| Crystal | Space group | Method | Result |
|---|---|---|---|
| Li2PdO2 | I4/mmm | DFT-r2SCAN | conventional cell volume (10 atoms) 97.00 Å³; volume per atom 9.700 Å³ |
| AsTe2I | Pmma | DFT-PBEsol | unit cell volume (8 atoms) 248.8 Å³ |
| GeSiN2O | Cc | PET-OMAD-S (machine-learned potential) | volume of the unit cell 257.7 Å³; number of atoms in the cell 20 |
| Ra2ZnSeO6 | Fm-3m | DFT-r2SCAN | unit cell volume (40 atoms) 537.3 Å³ |
| Ta3N5 | Cmcm | r2SCAN-L | cell volume V 412.8 Å³; number of atoms in the cell 32; volume per atom 12.90 Å³ |
| K2Na3B3 | P-3m1 | DFT-r2SCAN | volume of the unit cell 559.5 Å³; number of formula units Z 2 |
| FeCoB2 | Pmc21 | DFT-PBEsol | conventional cell volume (Z = 2) 60.92 Å³ |
| IrPt3 | P4/nmm | DFT-PBEsol | cell volume 118.3 Å³; number of atoms in the cell 8 |
| ScZnPS | P3m1 | DFT-r2SCAN | unit cell volume 77.32 Å³; number of atoms in the cell 4; volume per atom 19.33 Å³ |
| Sr2UCdO6 | Fm-3m | DFT-HSE06 | volume of the unit cell (Z = 4) 618.3 Å³; volume per atom 15.46 Å³ |
| YMn8Fe4 | I4/mmm | DFT-PBE | volume of the conventional unit cell (26 atoms) 325.8 Å³ |
| SrBa2PbTeSe3 | Pm | DFT (LDA) | volume of the conventional unit cell 261.1 Å³; number of formula units Z 1; volume per atom 32.64 Å³ |